According to r2SCAN+U+rVV10, AlCl₆CoK (C2) has an average Bader volume per K atom of 21.7 Å3, an average Bader volume per Co atom of 10.5 Å3, an average Bader volume per Al atom of 4.2 Å3 and an average Bader volume per Cl atom of 30.5 Å3.
At the DFT (r2SCAN) level, AgGe₄Pd₃Y₂ (P4̄m2) shows an elastic modulus c11 of 150 GPa, an elastic modulus c12 of 86.5 GPa, an elastic modulus c13 of 111 GPa, an elastic modulus c33 of 147 GPa, an elastic modulus c44 of 31.4 GPa and an elastic modulus c66 of 33.1 GPa.
According to DFT (r2SCAN), AmNbO₄ (P2/c) has a main component V_zz of the EFG tensor at Nb of -10.5 ×10²¹ V/m², a Nb-site field-gradient asymmetry parameter of 0.21, a magnitude of the Nb quadrupole coupling constant of 81.1 MHz and a highest-frequency Nb NQR line of 13.5 MHz.
According to DFT (r2SCAN), Ni₂Pd₆V (C2/m) has an elastic modulus c11 of 268 GPa, an elastic modulus c12 of 148 GPa, an elastic modulus c13 of 113 GPa, an elastic modulus c22 of 230 GPa, an elastic modulus c23 of 146 GPa and an elastic modulus c33 of 284 GPa.
At the PBEsol + SOC level, Ba2TaO4 (I4/mmm) shows an intraband plasma frequency Ω_p of 3.3 eV, a Fermi velocity v_F (rms) of 0.48 ×10⁶ m/s, a N(E_F) for both spins of 0.28 per eV per atom, an EPC constant λ of 0.37, a transport EPC parameter of 0.38 and an energy below which phonons contribute 50% of the transport coupling constant λ_tr of 27 meV.
At the DFT (r2SCAN) level, LiCaPaF8 (I-4) shows a clamped-ion permittivity ε_∞ computed with the r2SCAN functional of 2.34.
At the r2SCAN shifted to the HSE06 gap + SOC level, cubic lithium bismuthide shows a direct absorption coefficient at 589 nm of 11 per μm and a η_max of an ideal 0.5 μm thick solar cell (direct transitions only) of 1.3 %.
According to r2SCAN + SOC, InScSe₃ (Cmc2₁) (remark: The undoped crystal's own electrons and holes change the coefficient by 10 μV/K or more up to 10¹⁹ per cm³ at 900 K, and the second set's often at heavier doping and lower temperature too. Those values hang on the gap, and on giving electrons and holes the same relaxation time. r2SCAN usually makes a gap too narrow. HSE06 gives these bands a gap of 1.29 eV) has a Seebeck coefficient at zero doping and T = 600 K of -178 μV/K and a Seebeck coefficient at zero doping and T = 900 K of -168 μV/K.